When C4TaTi4 (I4/m) is calculated with DFT-r2SCAN (remark: without LO-TO splitting), the highest Γ-point phonon frequency is 678 1/cm.
We ran r²SCAN+rVV10 on K3SbTe3 (P2_13) (remark: without LO-TO splitting) and found that its highest Γ-point phonon frequency is 171 1/cm.
We ran PET-OMat-S (machine-learned potential) on Hf8Sn (I4/mmm) (remark: without LO-TO splitting) and found that its highest Γ-point phonon frequency is 141 1/cm.
We ran DFT-r2SCAN on F2Lu2OSe (R-3m) ((11-20) plane strained biaxially by +2%) (remark: without LO-TO splitting) and found that its highest Γ-point phonon frequency is 527 1/cm.
When Be4Mg3Se2Te5 (R3m) is calculated with DFT-r2SCAN (remark: without LO-TO splitting), the highest Γ-point phonon frequency is 527 1/cm.
When Mg3SnO (Pm-3m) is calculated with DFT (LDA) (remark: without LO-TO splitting), the highest Γ-point phonon frequency is 337 1/cm.
When CsInSe2 (I-4m2) is calculated with MACE-MPA-0 (machine-learned potential) (remark: without LO-TO splitting), the highest Γ-point phonon frequency is 187 1/cm.
We ran r²SCAN+rVV10 on Ba3S4Sr (Cmmm) (remark: without LO-TO splitting) and found that its highest Γ-point phonon frequency is 245 1/cm.